With PBE, we obtain for ScYAl2O6 (#155) a unit cell volume (hexagonal axes, 30 atoms) of 301.4 Å³ and a volume per atom of 10.05 Å³.
With PET-OMat-S (machine-learned potential), we obtain for In3Ga4AlAs8 (#6) a unit cell volume of 414.7 Å³ and a number of formula units Z of 1.
Calculations on Bi2RuFeO6 (#12) with PBEsol yield a cell volume (20 atoms) of 243.1 Å³ and a volume per atom of 12.16 Å³.
Calculations on Ir2Ni4Al2C (P4/mmm) with r²SCAN yield a volume of the unit cell (Z = 1) of 105.3 Å³.